Calculated properties

formula, symmetry, method, result
Ti2ZrPb3O9, P4mm, SevenNet-0 (machine-learned potential), cell volume V (15 atoms) 213.5 Å³
Sn2ZrSc3, P-4m2, DFT-r2SCAN, cell volume (Z = 1) 142.4 Å³